Computed values

amorphous Ti23.1Ta5.2Zr4.2O67.5
functional: r2SCAN+rVV10
remark: a learned potential made the glass
ρ: 4.89 g/cm3

barium tin sulfide BaSnS2 [#6], at 300 K
functional: r2SCAN+rVV10
lattice component of thermal conductivity (κ_l): 2.8 W m⁻¹ K⁻¹
lattice contribution to thermal conductivity in the isotopically pure limit: 2.8 W m⁻¹ K⁻¹
κ_ph with boundary scattering for 100 nm grains: 2.1 W m⁻¹ K⁻¹
lattice thermal diffusivity: 2.0 mm²/s
volumetric specific heat at constant volume: 1.41 MJ/(m³ K)
heat-capacity-weighted relative anharmonic linewidth (% of phonon frequency): 2.6